Crystal; Symmetry; Theory; Result
tetragonal AgCu2TaS4; P-42m; r²SCAN; "magnitude of CQ(S) 6.55 MHz; highest S NQR frequency 3.29 MHz"
SnBS3; P21/c; r2SCAN+rVV10 shifted to the HSE06 gap; "computed optical absorption onset relative to Eg 0.21 eV; lowest photon energy with direct absorption coefficient α_dir ≥ 10 μm⁻¹ 2.93 eV; α at 589 nm (direct transitions only) 0.00 per μm; maximum theoretical PV efficiency for a 0.5-micrometer-thick absorber (direct absorption only) 10.4 %"